CaSrRb2AsP (Pm) (uniaxial strain ∥ [100]: +3%, transverse dimensions constant) was studied in PBE0, where its calculated E_gap equals 2.38 eV.
Within r2SCAN+rVV10, Ni4ZrAs2 (P4_2/mnm) is found to have a calculated E_gap of 0.00 eV.